triclinic Ag$_{6}$CaF$_{12}$ in P1 / r²SCAN / ⟨ω$_{ph}$⟩: 194 cm⁻¹ / T$_{D}$ derived from the average phonon frequency: 373 K / maximum phonon gap: 27 cm⁻¹ / zero-point vibrational energy: 36.2 meV atom⁻¹ / c$_{V}$(298 K): 0.470 J/(g K)
PdH2I4 in P-1 / r2SCAN+rVV10 / hole mass 17° off the (010) normal: 0.68 m_0 / hole effective mass m$_{h}$* at 14° from [100]: 1.4 m_0
trigonal Ga$_{5}$InN$_{6}$ in P3m1 / GGA-PBEsol / lowest ω$_{opt}$(Γ) (< 0 if imaginary): 61.14 cm⁻¹ / lattice thermal conductivity (κ$_{xx}$ + κ$_{yy}$ + κ$_{zz}$)/3 at 300 K: 89.43 W/m·K / phonon thermal conductivity perpendicular to the c-axis at 300 K: 110.2 W/m·K / directionally averaged lattice thermal conductivity at 300 K without isotope scattering: 103.6 W/m·K
delafossite InAgO$_{2}$ in R$\bar{3}$m, Cr on the Ag site (Cr$_{\mathrm{Ag}}$), 7.69% Cr substitution / PBEsol+DMFT / largest screened d-shell local moment in the paramagnetic phase: 4.710 Bohr magnetons / largest instantaneous d-electron local moment: 4.742 Bohr magnetons
half-Heusler NiDySb / vdW-DF-cx / ΔE$_{f}$: -0.9 eV/atom
Cu5SnP in P4/mmm / r²SCAN / calculated band gap with SOC: 0.00 eV
trigonal CsGeSbCl$_{6}$ in P312 / GGA-PBEsol (remark: doubtful: the cell is unstable against strain in DFT) / Voigt–Reuss–Hill shear modulus: 3.57 GPa / aggregate Young's modulus Y (VRH): 9.83 GPa / elastic tensor component C$_{11}$: 22.64 GPa / elastic tensor component C$_{12}$: 16.42 GPa / elastic tensor component C$_{13}$: 10.09 GPa / elastic tensor component C$_{33}$: 13.17 GPa
orthorhombic Ru$_{3}$Y$_{2}$Ge$_{5}$ in Ibam / r²SCAN / modulus of rigidity: 76.5 GPa / elastic modulus: 196 GPa / Poisson's ratio: 0.28 / mass density: 8.00 g/cm3 / bulk modulus under hydrostatic loading: 147 GPa / universal anisotropy: 0.14
orthorhombic Cd$_{3}$SeS$_{2}$ in Fdd2, Cd vacancy defect (v$_{\mathrm{Cd}}$), 16b position, fractional coordinates 0.01, 0.08, 0.5, optimal growth conditions for forming the defect / r2SCAN+rVV10 with HSE06 band edges (remark: further charges may be stable) / formation energy (E$_{F}$ = E$_{g}$/2): 2.01 eV
tetragonal MgLa$_{2}$O$_{4}$ (101) in I4/mmm, top layer MgO, then O, from the bulk band edges / HSE / surface ionization potential (IP): 5.9 eV
orthorhombic Si$_{2}$Ge$_{3}$C in Imm2 / HSE / Debye characteristic temperature from elastic data: 530.0 K
monoclinic Fe$_{5}$P$_{6}$O$_{22}$ in P2$_{1}$ / r2SCAN+U / hull distance: 19 meV atom⁻¹ / mass density: 3.19 g/cm3